[r2SCAN+rVV10] AgNb2F12 (P-1): m*_DOS (electrons) = 20 m_e, electron effective density of states (Nc) at 300 K = 2.3e+21 per cm³, energy of the next same-spin conduction band above the lowest conduction band = 3.16 eV, energy distance to the bottom of the conduction band of opposite spin = 3.17 eV, effective mass (holes) = 32 m_e, hole eff. mass (in-plane) = 22 m_e
[r²SCAN] Na2S4O6·2H2O (C2, #5): m*_DOS (electrons) = 7.5 m_e, electron effective density of states (Nc) at 300 K = 5.2e+20 per cm³, energy distance from the lowest conduction band to the next = 0.50 eV, effective mass (holes) = 2.5 m_e, hole DOS effective mass = 7.6 m_e, effective density of states in the valence band at 300 K = 5.2e+20 per cm³
[r2SCAN+rVV10] Na3 Nb1 Se4 (P-43m, #215): m*_DOS (electrons) = 4.1 m_e, electron effective density of states (Nc) at 300 K = 2e+20 per cm³, energy distance from the lowest conduction band to the next = 0.00 eV, effective mass (holes) = 4.4 m_e, hole DOS effective mass = 8.1 m_e, effective density of states in the valence band at 300 K = 5.8e+20 per cm³
[r2SCAN+rVV10] Br1 Cd1 Cs2 I3 (Immm, #71): m*_DOS (electrons) = 0.49 m_e, electron effective density of states (Nc) at 300 K = 8.5e+18 per cm³, energy distance from the lowest conduction band to the next = 2.55 eV, effective mass (holes) = 3.1 m_e, hole DOS effective mass = 9.1 m_e, effective density of states in the valence band at 300 K = 6.9e+20 per cm³
[r²SCAN] Cu1 F6 Li2 Na1 (R3, #146): m*_DOS (electrons) = 21 m_e, electron effective density of states (Nc) at 300 K = 2.4e+21 per cm³, energy of the next same-spin conduction band above the lowest conduction band = 0.01 eV, effective mass (holes) = 34 m_e, hole DOS effective mass = 25 m_e, effective density of states in the valence band at 300 K = 3.1e+21 per cm³
[r²SCAN] Am2 O8 P2 Sr1 (R-3m, #166): m*_DOS (electrons) = 0.25 m_e, electron effective density of states (Nc) at 300 K = 3.1e+18 per cm³, energy of the next same-spin conduction band above the lowest conduction band = 0.43 eV, energy distance to the bottom of the conduction band of opposite spin = 0.61 eV, effective mass (holes) = 28 m_e, hole DOS effective mass = 18 m_e
[r2SCAN+rVV10] Br2 Cs2 I2 Pd1 (Pmm2, #25): m*_DOS (electrons) = 1.5 m_e, electron effective density of states (Nc) at 300 K = 4.6e+19 per cm³, energy distance from the lowest conduction band to the next = 3.54 eV, effective mass (holes) = 2.2 m_e, hole DOS effective mass = 3.7 m_e, effective density of states in the valence band at 300 K = 1.8e+20 per cm³
[r²SCAN] Ag2 O9 Ti4 (C2/m, #12): m*_DOS (electrons) = 5.8 m_e, electron effective density of states (Nc) at 300 K = 3.5e+20 per cm³, energy distance from the lowest conduction band to the next = 0.16 eV, effective mass (holes) = 3.6 m_e, hole DOS effective mass = 6.5 m_e, effective density of states in the valence band at 300 K = 4.1e+20 per cm³